NaCuSnGeTe3 (P63mc) by HSEsol -> calculated direct band gap 1.34 eV, calculated electronic band gap Eg with SOC included 1.10 eV, D_calc 5.81 g/cc, formation energy with respect to competing phases 53 meV/atom
Cu2HgGeSeS3 (Cm) by r²SCAN -> √⟨u²⟩ per Cartesian component for Cu at 298 K 0.133 angstrom, √⟨u²⟩ per Cartesian component for Hg at 298 K 0.146 angstrom, √⟨u²⟩ per Cartesian component for Ge at 298 K 0.091 angstrom, √⟨u²⟩ per Cartesian component for Se at 298 K 0.102 angstrom, √⟨u²⟩ per Cartesian component for S at 298 K 0.102 angstrom